Simulation summary

crystal & symmetry & functional & result \\
\hline
TiSiN2O & Cc & DFT-PBEsol & unit cell volume 283.6 Å³; number of atoms in the cell 20 \\
C$_{3}$NbSi$_{2}$ & No. 156 & DFT-PBEsol & cell volume 137.8 Å³; number of atoms in the cell 12 \\
Cu$_{3}$Pt$_{3}$Zn$_{2}$ & No. 47 & DFT-r2SCAN & unit cell volume (Z = 1) 107.2 Å³ \\
HfO$_{4}$Zr & No. 59 & MACE-MPA-0 (machine-learned potential) & conventional cell volume (12 atoms) 138.3 Å³ \\
In$_{2}$Na$_{2}$NiO$_{5}$ & No. 160 & r2SCAN+U & cell volume V (hexagonal axes) 354.3 Å³; number of formula units Z 3 \\
CMo$_{2}$N$_{2}$Ta & No. 8 & PET-OMat-S (machine-learned potential) & unit cell volume (12 atoms) 126.4 Å³ \\
Cu$_{3}$Te$_{12}$Y$_{7}$ & No. 1 & r2SCAN+rVV10 & unit-cell volume 674.3 Å³; number of atoms in the cell 22 \\
Cu$_{5}$K$_{4}$O$_{10}$ & No. 69 & DFT-r2SCAN & conventional cell volume 1182 Å³; number of formula units Z 4 \\
perovskite KNiF3 & Pm-3m & DFT (LDA) & volume of the unit cell (Z = 1) 59.45 Å³; volume per atom 11.89 Å³ \\
La2NiGe3 & P6/mmm & DFT-PBE & volume of the unit cell 268.1 Å³; number of formula units Z 2 \\
AlMn$_{2}$W & No. 225 & DFT-PBE & unit cell volume (16 atoms) 204.8 Å³; volume per atom 12.80 Å³ \\
InN$_{2}$Sc & No. 141 & DFT (LDA) & unit cell volume 184.3 Å³; number of formula units Z 4; volume per atom 11.52 Å³ \\